Calculated properties

DFT (r2SCAN) gives Ca2SnS4 [Pbam] an elastic stiffness constant C44 of 40.6 GPa, an elastic stiffness constant C55 of 34.5 GPa and an elastic stiffness constant C66 of 33.1 GPa.